Q: What does r2SCAN meta-GGA give for hexagonal Bi3Zr5Sb [P6_3/mcm, No. 193]?
A: The volume of the conventional unit cell is 421.4 Å³ and the number of formula units Z is 2.

Q: What does r2SCAN meta-GGA give for AgHg2InSeS3 [Cm]?
A: The volume of the conventional unit cell is 418.6 Å³ and the number of formula units Z is 2.

Q: What does r2SCAN+rVV10 give for rhombohedral GeSbPSe [R3m, No. 160]?
A: The volume of the conventional unit cell (hexagonal axes) is 286.9 Å³ and the number of atoms in the cell is 12.

Q: What does r2SCAN+rVV10 give for triclinic AuPdRbCl4 [P-1, No. 2]?
A: The volume of the conventional unit cell (Z = 2) is 375.1 Å³.

Task: estimate the r2SCAN+D3(BJ) result for monoclinic NbAlAs2Br2 [P2/m, No. 10].
Answer: volume of the conventional unit cell 138.3 Å³ and number of atoms in the cell 6

Task: estimate the DFT-LDA result for orthorhombic ScHfAs [Pmm2, No. 25].
Answer: volume of the conventional unit cell 109.4 Å³, number of atoms in the cell 6 and volume per atom 18.23 Å³

Q: What does PET-OMat-S (machine-learned potential) give for trigonal In2Ni9Sb [P-3m1, No. 164]?
A: The volume of the conventional unit cell is 155.2 Å³ and the number of atoms in the cell is 12.

Task: estimate the r2SCAN meta-GGA result for tetragonal GaZn4La2Ge3 [P-4m2, No. 115].
Answer: volume of the conventional unit cell 196.7 Å³ and number of atoms in the cell 10

Q: What does HSE06 hybrid DFT give for orthorhombic scandium tantalate [Pnc2, No. 30]?
A: The volume of the conventional unit cell (12 atoms) is 140.0 Å³.

Task: estimate the PET-MAD-S 1.6+D3(BJ) (machine-learned potential) result for hexagonal LiK5S3 [P-62m, No. 189].
Answer: volume of the conventional unit cell 273.1 Å³ and number of formula units Z 1

Task: estimate the r2SCAN meta-GGA result for KHS [P1].
Answer: volume of the conventional unit cell 128.9 Å³ and number of formula units Z 2

Q: What does DFT (PBEsol) give for hexagonal Ga2Rh3Sr [P6/mmm, No. 191]?
A: The volume of the conventional unit cell is 103.9 Å³ and the number of atoms in the cell is 6.